HSE06 with spin–orbit coupling gives electron transport in tetragonal Zn2GeTe4 [I-42m, No. 121] a largest ratio of power factor to scattering time at 300 K with a thermopower of at least 100 μV/K in magnitude of 2.8 ×10¹⁰ W/(m K² s) and a largest ratio of power factor to scattering time at 600 K with a thermopower of at least 100 μV/K in magnitude of 16 ×10¹⁰ W/(m K² s).